According to r2SCAN shifted to the HSE06 gap, Na2Lu(CO3)(PO4) (P2_1/m, monoclinic) has a RI at 589 nm (along b) of 1.54, a refractive index at 589 nm in a direction 8° from the a axis of 1.59 and a 589 nm index of refraction with vibration direction nearly normal to (001) of 1.62.
According to GAM, Ir3Ni4 (I4/mmm) has a D(E) averaged from about 0.4 eV below to about 0.4 eV above EF of 1.633 states/eV per atom.
According to r2SCAN+rVV10, Cs2NiCrSe4 (C2/c, monoclinic) has a cesium 5p occupation number per atom of 6.0, a centre of gravity of the occupied Cs 5p states with respect to the top of the valence band of -8.53 eV, a nickel 3d occupation number per atom of 8.6, a centre of gravity of the occupied Ni 3d states with respect to the top of the valence band of -2.44 eV, a chromium 3d occupation number per atom of 5.0 and a centre of gravity of the occupied Cr 3d states with respect to the top of the valence band of -2.45 eV.
At the r²SCAN level, Cu3TeS3F (R3m) shows an electron–LO-phonon coupling constant αe of 0.725, an electron polaron binding energy Ep of 15 meV, an electron polaron effective mass of 0.60 m_0, a hole Fröhlich parameter αh of 0.775, a hole polaron stabilization energy of 16 meV and a polaron-renormalised hole mass of 0.82 m_0.